First-principles data

Crystal; Symmetry; Theory; Result
LiGd(CO₃)₂; C2/c, No. 15; r2SCAN; "cell volume (Z = 4) 419.2 Å³; volume per atom 10.48 Å³"
BaSr₃SeTe₃; Amm2, No. 38; r2SCAN; "cell volume 600.8 Å³; number of atoms in the cell 16; volume per atom 37.55 Å³"
TlBa2F7; P212121; r2SCAN; "cell volume 657.2 Å³; number of formula units Z 4; volume per atom 16.43 Å³"
TiVSi₂; R3̄m, No. 166; PET-MAD-S 1.6 (machine-learned potential); "cell volume (hexagonal axes) 182.6 Å³; number of formula units Z 3; volume per atom 15.22 Å³"
InGa₂N₂As; P3m1, No. 156; PET-OMat-S (machine-learned potential); cell volume (6 atoms) 101.0 Å³
W₂MoSi; Ama2, No. 40; HSE06; "cell volume (16 atoms) 233.7 Å³; volume per atom 14.61 Å³"
LiLa5S8; I-4; r2SCAN; "cell volume 664.2 Å³; number of atoms in the cell 28"
RbAsCl₄; C2, No. 5; PBEsol; cell volume (12 atoms) 382.7 Å³
Mg₃Ir₂O₉; R3̄c, No. 167; r2SCAN; cell volume (hexagonal axes, Z = 6) 1004 Å³
BaAg₂O₂; P3̄m1, No. 164; AM05; "cell volume 84.26 Å³; number of atoms in the cell 5"
MgIn₂Sn₅; Imm2, No. 44; r2SCAN; "cell volume 419.8 Å³; number of atoms in the cell 16; volume per atom 26.24 Å³"
LaSbS2F2; Pmn21; PET-OMAD-S (machine-learned potential); "cell volume 229.6 Å³; number of formula units Z 2"
Nb₅Pt; Cmmm, No. 65; PET-OMat-S (machine-learned potential); "cell volume 213.1 Å³; number of atoms in the cell 12; volume per atom 17.76 Å³"
FeCoNi; P3m1, No. 156; PET-OMat-S (machine-learned potential); "cell volume 33.27 Å³; number of atoms in the cell 3"
LiZrNiIn; P4/nmm, No. 129; r2SCAN; "cell volume 135.7 Å³; number of formula units Z 2; volume per atom 16.96 Å³"
LaCuAuGe₂; I4̄m2, No. 119; SevenNet-0 (machine-learned potential); cell volume (Z = 2) 199.2 Å³